We ran r2SCAN on RbLi2YCl6 (R-3) and found that its cell volume V (hexagonal axes, 30 atoms) is 879.8 Å³ and its volume per atom is 29.33 Å³.
We ran r2SCAN on K2PbGeO4 (Pmn2_1) and found that its cell volume V is 296.6 Å³ and its number of atoms in the cell is 16.
When Nb2MoSe6 (C2/m) is calculated with rVV10, the cell volume V is 407.7 Å³, the number of atoms in the cell is 18 and the volume per atom is 22.65 Å³.
We ran r2SCAN on KV2AsO8 (C2/m) and found that its cell volume V (Z = 2) is 351.1 Å³.
We ran HSE06 on Mn5Co (Amm2) and found that its cell volume V is 120.3 Å³ and its number of formula units Z is 2.
When PtRh2 (P-3m1) is calculated with r²SCAN+rVV10, the cell volume V is 42.63 Å³, the number of atoms in the cell is 3 and the volume per atom is 14.21 Å³.
When Zr2CN4 (P-3m1) is calculated with PBEsol, the cell volume V is 86.46 Å³ and the number of formula units Z is 1.
When CsCl-type LaAg (Pm-3m) is calculated with revPBE, the cell volume V (Z = 1) is 57.88 Å³.